Computed values

| Crystal | Symmetry | System | Functional | Remark | Result | observed |
|---|---|---|---|---|---|---|
| Sn₈In₂CaSr | C2/m, No. 12 | - | HSE06 | - | volume 28.8 Å³/atom | - |
| CuLa₃GeSe₇ | P6₃, No. 173 | La-on-Ge antisite (La(Ge)) | r²SCAN+rVV10 with HSE06 band edges | - | transition level above valence band (+1/-1) 0.42 eV; transition level below conduction band (+1/-1) 1.72 eV | - |
| NaKGeO₃ | Pna2₁, No. 33 | - | r2SCAN | - | energy above hull 0.0 meV/atom; cohesive energy 4.33 eV/atom; density 3.47 g/cm³ | - |
| amorphous Al₀.₈₄Si₀.₁₆O₁.₅₈ | - | - | r²SCAN+rVV10 | a learned potential made the glass | density 3.008 g/cm³; Young's modulus 136.140 GPa; mean coordination of the cations 4.482; mean bond length 1.780 Å; formation energy -3.160 eV/atom | - |
| Mn₂NbTa₃ | P4/mmm, No. 123 | - | SevenNet-l3i5 (machine-learned potential) | - | elastic constant C44 11.22 GPa; Poisson's ratio (Hill average) 0.450; longitudinal speed of sound in a polycrystal 4.272 km/s; transverse speed of sound in a polycrystal 1.287 km/s; elastic Debye temperature 173.8 K | - |
| AuPdCaSi₂ | I4̄m2, No. 119 | - | r2SCAN | - | quadrupole coupling size (Pd) 18.6 MHz; highest NQR line (Pd) 5.59 MHz | - |
| RbSbBrF₃ | P1̄, No. 2 | - | r2SCAN | - | energy above hull 0.0 meV/atom; cohesive energy 3.58 eV/atom; density 4.23 g/cm³; formation energy with spin-orbit coupling -2.359 eV/atom | density = 4.23 g/cm³ (triclinic, single crystal, measured density) |
| KLiRuF6 | P312 | - | r²SCAN shifted to the HSE06 gap | - | calculated onset above band gap 0.01 eV; onset of direct absorption at 10 per μm 6.25 eV; direct absorption at 589 nm 0.00 per μm; efficiency of an ideal solar cell 0.5 μm thick by direct absorption 2.5 % | - |
| KRb₃Sb₂O₅ | Cm, No. 8 | - | r2SCAN | - | nearest neighbours (Sb–O) 1.91 Å; nearest neighbours (K–O) 2.63 Å; nearest neighbours (Rb–O) 2.83 Å | - |
| Fe₂YbSi₂ | I4/mmm, No. 139 | - | r2SCAN | - | shear modulus 52.3 GPa; Young's modulus 134 GPa; Poisson ratio 0.28; density 7.41 g/cm³; hydrostatic bulk modulus 104 GPa; universal anisotropy index 3.0 | - |
| V₃NbMg₄F₁₆ | Immm, No. 71 | - | r²SCAN+U | - | largest atomic moment 2.29 μB; magnetisation 0.00 T; lead of parallel spins over the best other order -57.2 meV per magnetic atom | - |
| BeH₂ | I4̄2d, No. 122 | - | Slack's formula on r²SCAN's elastic constants | - | lattice thermal conductivity at 300 K by Slack's formula 19.6 W/(m K) | - |
| BiBa₂TlO₆ | C2/m, No. 12 | - | r2SCAN | - | distance to the next valence band 0.06 eV | - |
| W₂ZrO₈ | C2/m, No. 12 | - | r²SCAN+rVV10 | - | rms displacement along one axis at 298 K (Zr) 0.092 Å; rms displacement along one axis at 298 K (W) 0.087 Å; rms displacement along one axis at 298 K (O) 0.115 Å | - |
| Y4NiTe3 | P2/c | - | r2SCAN | - | density 5.84 g/cm³; energy above competing phases 47 meV/atom; cohesive energy 4.76 eV/atom; states at Fermi level 0.24 per eV per atom | - |
| LiNa₄I₅ | R3̄m, No. 166 | +1% (112̄0) biaxial strain | HSE06 | - | calculated smallest direct gap 4.640 eV; energy relative to the unstrained cell 0.581 meV/atom; mean in-plane stress, positive in tension 0.287 GPa | - |
| MoScN₂ | R3̄m, No. 166 | - | r2SCAN | - | interband ε2 (0.5 eV) 11; interband ε2 (0.75 eV) 21; interband ε2 (1 eV) 39; interband ε2 (1.25 eV) 32; interband ε2 (1.5 eV) 20; interband ε2 (2 eV) 11 | - |
| LiNi(CO3)(SO4) | P21 | - | r²SCAN+U | - | magnetic moment 0.00 μB/atom | - |
| La₆GeAs₂S₃ | C2/m, No. 12 | - | r²SCAN+rVV10 | - | nearest neighbours (La–Ge) 3.01 Å; nearest neighbours (La–S) 3.01 Å; nearest neighbours (La–As) 3.02 Å | - |
| AlIrZr | P6̄2m, No. 189 | - | r2SCAN | - | states at Fermi level with spin-orbit coupling 0.55 per eV per atom; cohesive energy with spin-orbit coupling 6.19 eV/atom | - |
| Au₂PdNiBa₈ | P2/m, No. 10 | - | r2SCAN | - | calculated band gap 0.00 eV | - |
| α-SnS | Pnma, No. 62 | - | HSE06 with spin–orbit coupling | - | undoped Seebeck coefficient with scattering by density of states (600 K) -297 μV/K; undoped Seebeck coefficient with scattering by density of states (900 K) -231 μV/K | - |
| amorphous silicon aluminum zirconium oxynitride (Al/(Si+Al+Zr) = 0.15, Zr/(Si+Al+Zr) = 0.13, N/(N+O) = 0.54) | - | - | r²SCAN+rVV10 | a learned potential made the glass | density 3.264 g/cm³; Young's modulus 177.761 GPa; mean coordination of the cations 4.288; mean bond length 1.803 Å; formation energy -1.982 eV/atom | - |
| Cu₃BaO₄ | Pm3̄n, No. 223 | - | r²SCAN+U | - | bulk modulus 134 GPa | - |